First-principles data

compound, space group, method, result
Y2Rh2Zn, Immm, r²SCAN, interband ε_2 at 0.5 eV 33; interband ε_2 at 0.75 eV 39; interband ε_2 at 1 eV 38; interband ε_2 at 1.25 eV 19; interband ε_2 at 1.5 eV 15; interband ε_2 at 2 eV 14
CuF₈H₂K₂, No. 14, r²SCAN, E_hull 0.0 meV atom⁻¹; cohesion energy 3.38 eV atom⁻¹; density 2.84 g cm⁻³
ordered Cs₀.₃₇₅Rb₀.₁₂₅K₀.₅Br, No. 166, r²SCAN+rVV10, ΔE_f -2.0 eV atom⁻¹
La2MgAu4Zn3, P-4m2, r²SCAN, ΔE_f -0.6 eV atom⁻¹